{"formula": "sodium iodate (NaIO3)", "sg": "Pnma, no. 62", "xc": "GGA-PBEsol", "unit-cell volume [Å³]": 290.3, "number of atoms in the cell": 20, "volume per atom [Å³]": 14.51}